DFT results

cesium peroxide (Cs2O2) (space group No. 71) by r2SCAN with spin–orbit coupling => valence-band spin splitting 0.00 meV, k-linear spin-splitting coefficient of the valence band 0.00 eV Å, SOC-induced conduction-band spin splitting 0.00 meV, coefficient α of the linear-in-k spin splitting in the conduction band 0.00 eV Å